Formula, Space group, Functional, Result
TaSeTe, No. 160, PBE+D3(BJ), volume of the conventional unit cell (hexagonal axes) 210.0 Å³; number of formula units Z 3
Sn2BiAsSe5, Cmc21, PET-OMAD-S (machine-learned potential), unit cell volume 973.1 Å³; number of formula units Z 4
RuAu3P3, No. 2, r²SCAN+rVV10, conventional cell volume 1142 Å³; number of formula units Z 10
Nd2Te3, No. 62, optB86b-vdW, volume of the unit cell 643.4 Å³; number of atoms in the cell 20
PtGeS, No. 29, HSE, volume of the unit cell (12 atoms) 202.6 Å³
ScAlCO, No. 166, r²SCAN, volume of the unit cell (hexagonal axes) 278.4 Å³; number of atoms in the cell 24
BSe, C2/m, HSE, volume of the unit cell 464.4 Å³; number of formula units Z 12
CrTiRu2O8, P2/m, PET-MAD-S 1.6 (machine-learned potential), unit cell volume (12 atoms) 121.2 Å³; volume per atom 10.10 Å³
PdSe2Cl6, No. 15, r²SCAN+rVV10, unit cell volume 945.0 Å³; number of formula units Z 4; volume per atom 26.25 Å³
KCl, No. 194, PBEsol+D3, unit cell volume 146.5 Å³; number of atoms in the cell 4
GeSi2O6, No. 5, GGA-PBE, unit cell volume 245.3 Å³; number of atoms in the cell 18
ordered Sn0.625Si0.375, No. 215, LDA, volume of the unit cell (8 atoms) 220.1 Å³
LiNbIrAl, No. 111, GGA-PBEsol, volume of the conventional unit cell 232.7 Å³; number of atoms in the cell 16
LaZnFeSnO6, No. 7, r²SCAN+U, unit cell volume 247.0 Å³; number of atoms in the cell 20
Zn7SSe6, No. 44, GGA-PBEsol, unit cell volume (Z = 2) 613.9 Å³
HoPO4, I41/amd, "PBEsol, at 300 K with vibrations, on the crystal relaxed again in that", cell volume 283.2 Å³; number of atoms in the cell 24; volume per atom 11.80 Å³
YGaN2, P4/mmm, GGA-PBE, unit cell volume (Z = 1) 51.51 Å³
Ni6SnSb, No. 187, r²SCAN, unit cell volume (Z = 1) 100.2 Å³
Ag2Mn9O19, No. 12, PBE+U, volume of the conventional unit cell (Z = 2) 696.0 Å³
AgScS2, No. 122, r²SCAN, unit cell volume 387.1 Å³; number of atoms in the cell 16
FeGeAl, No. 107, LDA, volume of the conventional unit cell (Z = 2) 74.99 Å³
TlSr2NbO6, No. 14, r²SCAN, unit cell volume 280.0 Å³; number of atoms in the cell 20
NiSe2, No. 205, GGA-PBEsol, volume of the conventional unit cell 198.4 Å³; number of formula units Z 4
Mg4NiO5, No. 40, r²SCAN+U, cell volume (Z = 16) 1514 Å³